Calculated properties

ErOs2Si2 (I4/mmm) was studied in DFT (r2SCAN), where its RMS Fermi speed equals 0.54 ×10⁶ m/s, its ω_log equals 16 meV, its root-mean-square phonon energy ħω_2 weighted by electron–phonon coupling equals 24 meV, its product λ⟨ω²⟩ of electron-phonon coupling strength and mean-square phonon energy equals 210 meV², its energy below which phonons contribute 50% of the EPC constant λ equals 14 meV and its highest phonon energy ħω_max equals 54 meV.

Ag₄Zn₅ (I4/mmm) was studied in DFT (r2SCAN), where its RMS Fermi speed equals 1.38 ×10⁶ m/s, its ω_log equals 10 meV, its root-mean-square phonon energy ħω_2 weighted by electron–phonon coupling equals 13 meV, its product λ⟨ω²⟩ of electron-phonon coupling strength and mean-square phonon energy equals 65 meV², its energy below which phonons contribute 50% of the EPC constant λ equals 11 meV and its highest phonon energy ħω_max equals 24 meV.